Compound & Symmetry & Theory & Theoretical least direct gap [eV] & Density [g/cm³] & Energy above competing phases [meV/atom] \\
\hline
Mg₃ZnS₄ & P3m1, No. 156 & hybrid DFT (HSE06) & 3.89 & 2.51 & 20 \\